Simulation summary

DD-RSH-CAM run on ordered In0.5Al0.5Sb (I-42d), antisite Sb on the In sublattice (SbIn) (remark: further charges may be stable) finished: transition level below conduction band (+2/+1) = 1.01 eV, transition level above valence band (+1/0) = 0.78 eV, transition level below conduction band (+1/0) = 0.64 eV
hybrid DFT (HSE06) run on 2H-WS2 (P63/mmc), Cl on S's site next to Re on W's site (remark: at or just beyond a band edge in HSE06) finished: transition level below conduction band (+2/+1) = 1.55 eV